Computed values

| Compound | Space group | Method | Remark | Magnetic moment [μB/formula unit] |
|---|---|---|---|---|
| RhCu | Pm-3m | LDA+SOC | - | 0.00 |
| Ga8Ge3SbBr32 | C2/m | rev-vdW-DF2 | the magnetic order is undecided | 1.00 |
| TiW$_{2}$Mo$_{3}$Co$_{7}$ | R3m, #160 | r2SCAN meta-GGA | another spin order may be lower | 9.82 |
| hexagonal manganese telluride | - | r2SCAN meta-GGA | - | 0.00 |
| Ca$_{3}$AlSb$_{3}$ | Pnma, #62 | r2SCAN+rVV10 | - | 0.00 |
| La$_{2}$FeC$_{2}$ | C2/m, #12 | r2SCAN meta-GGA | - | 0.00 |
| Hf2N2S | Immm | r2SCAN meta-GGA | - | 0.00 |
| Ta$_{3}$W$_{14}$In$_{2}$Se | Amm2, #38 | r2SCAN meta-GGA | - | 0.00 |